crystal; symmetry; functional; result; expt.
Sr2CoIr2; Immm; DFT (r2SCAN); "energy above the hull (EAH) 77 meV per atom; cohesive energy Ec 4.72 eV per atom; DOS at the Fermi level 0.41 per eV per atom; band-structure Sommerfeld coefficient γ_band 4.85 mJ/(mol K²); volumetric mass density 9.27 g/cm3; formation energy E_f calculated with spin–orbit coupling (SOC) -0.209 eV per atom"; -
AgAuSe; #12; DFT (r2SCAN); "energy above the hull (EAH) 7 meV per atom; cohesive energy Ec 3.07 eV per atom; DOS at the Fermi level 0.06 per eV per atom; band-structure Sommerfeld coefficient γ_band 0.45 mJ/(mol K²); volumetric mass density 9.22 g/cm3; formation energy E_f calculated with spin–orbit coupling (SOC) -0.117 eV per atom"; -
C₅Y₄; #55; DFT (r2SCAN); "energy above the hull (EAH) 0.0 meV per atom; cohesive energy Ec 6.53 eV per atom; DOS at the Fermi level 0.35 per eV per atom; band-structure Sommerfeld coefficient γ_band 7.38 mJ/(mol K²); volumetric mass density 4.77 g/cm3"; -
Mn5Si3; Cmmm; DFT (r2SCAN); "energy above the hull (EAH) 121 meV per atom; cohesive energy Ec 4.03 eV per atom; DOS at the Fermi level 0.56 per eV per atom; band-structure Sommerfeld coefficient γ_band 10.56 mJ/(mol K²); volumetric mass density 6.20 g/cm3"; Mn5Si3 (hexagonal, P63/mcm): density = 6.01 g/cm³